Formula; Symmetry; System; Theory; Remark; Result
HgInPb3Bi; P-6; (12-30) surface; DFT-LDA; -; γ_surf 0.44 J/m²
NaSmS2; R-3m; -; HSE; 4f levels left out; theoretical minimum direct band gap 3.85 eV
La3MnS6; Cmc21, no. 36; -; r2SCAN+rVV10; -; "average phonon frequency 173 cm⁻¹; equivalent Debye temperature for the first phonon frequency moment 332 K; max. phononic bandgap width 0 cm⁻¹; zero-point energy 32.2 meV per atom; c_V(298 K) 0.351 kJ/(kg K)"
titanium tribromide (TiBr3); P-1, no. 2; -; r2SCAN+U+rVV10; -; μ_0M 0.10 T
rubidium germanide (RbGe); I41/acd, no. 142; -; HSE; -; theoretical band gap 1.49 eV
La2Rh3ZnAs4; P-4m2, no. 115; -; r²SCAN; -; average interband ε₂ between 800 and 2500 nm 24
BaRhSbO6; P312, no. 149; at a temperature of 300 K; r²SCAN; -; "lattice thermal conductivity (κ_l) along [100] 5.7 W m⁻¹ K⁻¹; lattice thermal conductivity along [010] 5.7 W m⁻¹ K⁻¹; c-axis phonon thermal conductivity k_ph 2.8 W m⁻¹ K⁻¹"
PbMgAsO4Cl; C2/c, no. 15; -; r²SCAN; -; volume 15.9 Å³ per atom